Formula	Space group	Theory	Remark	Result
Nb3Rh	P4/mmm	LDA	-	cell volume 64.39 Å³; number of atoms in the cell 4; volume per atom 16.10 Å³
Sr<sub>2</sub>PtRhO<sub>6</sub>	C2/m	r2SCAN	-	cell volume 246.8 Å³; number of atoms in the cell 20
CuAu<sub>6</sub>In<sub>2</sub>	C2/m	SevenNet-l3i5 (machine-learned potential)	-	cell volume (18 atoms) 331.0 Å³
C<sub>5</sub>H<sub>5</sub>Br<sub>2</sub>N	Pca2<sub>1</sub>	r2SCAN+rVV10	-	cell volume 671.3 Å³; number of atoms in the cell 52; volume per atom 12.91 Å³
ZrSnSi<sub>4</sub>CGe<sub>5</sub>	R3	MACE-MPA-0 (machine-learned potential)	doubtful: it relaxed to a cell whose proportions differ from the given one's by over 8%	cell volume (hexagonal axes, Z = 3) 698.1 Å³
Li<sub>17</sub>Sr<sub>6</sub>Ni<sub>6</sub>	Fm-3m	r2SCAN	-	cell volume 2433 Å³; number of formula units Z 4
Cs<sub>2</sub>BaSc<sub>9</sub>Hf<sub>6</sub>N<sub>18</sub>	P-31m	r2SCAN	-	cell volume 469.8 Å³; number of atoms in the cell 36; volume per atom 13.05 Å³
Na<sub>4</sub>Ra<sub>3</sub>P<sub>4</sub>	Immm	r2SCAN+rVV10	-	cell volume (Z = 2) 596.2 Å³
Gd<sub>2</sub>Si<sub>2</sub>O<sub>7</sub>	C2/m	r2SCAN	-	cell volume 296.0 Å³; number of formula units Z 2
Cd3SeTe2	Imm2	Stillinger-Weber (force field)	-	cell volume 381.2 Å³; number of atoms in the cell 12
Ba<sub>3</sub>Be<sub>3</sub>AsP<sub>2</sub>H<sub>3</sub>	R3	revTPSS	-	cell volume (hexagonal axes) 631.1 Å³; number of atoms in the cell 36; volume per atom 17.53 Å³
SrMg2Cu2Sn2	R-3m	r2SCAN	-	cell volume (hexagonal axes, 21 atoms) 473.1 Å³; volume per atom 22.53 Å³